Y3Si5 on SiGe(001)
functional: r2SCAN with HSE06 band edges
electron barrier: 0.43 eV
hole barrier: 0.60 eV

cubic hafnium nitride (100)/tetragonal CuBSe₂ (101) interface
functional: r2SCAN+rVV10 with HSE06 band edges
remark: this method failed a lab check: a barrier's change between two metals on one substrate
electron barrier: 1.07 eV
hole barrier: 1.27 eV

cubic TiRu (110)/cubic aluminum phosphide (110) interface
functional: r2SCAN+rVV10 with HSE06 band edges
remark: this method failed a lab check: a barrier's change between two metals on one substrate
electron barrier: 0.562 eV
hole barrier: 1.70 eV

Rh(001) on Hf-ended SrHfO3(010) (orthorhombic perovskite structure)
functional: r2SCAN+rVV10 with HSE06 band edges
electron barrier: 2.96 eV

Zr₅Si₃ on 4H-SiC (000-1)
functional: r2SCAN with HSE06 band edges
remark: this method failed its lab check
electron barrier: 1.00 eV
hole barrier: 2.13 eV

Sc3RuC4 on 4H-SiC(0001)
functional: r2SCAN with HSE06 band edges
remark: this method failed its lab check
electron barrier: 1.35 eV
hole barrier: 1.79 eV

ScIn3 on SiGe(001)
functional: r2SCAN with HSE06 band edges
remark: this method failed its lab check
electron barrier: 0.26 eV
hole barrier: 0.78 eV

A15 Nb₃Te (110)/orthorhombic Gd₃GaO₆ (110) interface
functional: r2SCAN+rVV10 with HSE06 band edges
remark: this method failed a lab check: a barrier's change between two metals on one substrate; 4f levels left out
electron barrier: 1.29 eV
hole barrier: 4.03 eV